Computed values

Task: estimate the r2SCANh result for Ca2TiO4 in Fd-3m.
Answer: unit-cell volume 747.0 Å³ and number of atoms in the cell 56